With GGA-PBEsol, we obtain for Sn2AuAg5 [Amm2] a cell volume V of 291.3 Å³, a number of atoms in the cell of 16 and a volume per atom of 18.21 Å³. With r²SCAN, we obtain for TiMoSiC3 [P3m1] a cell volume V (Z = 1) of 72.51 Å³. With SevenNet-0 (machine-learned potential), we obtain for NiAlCo [P3m1] a cell volume V (Z = 1) of 35.35 Å³. With MS2, we obtain for rutile ZnF2 [P42/mnm] a cell volume V (6 atoms) of 68.94 Å³.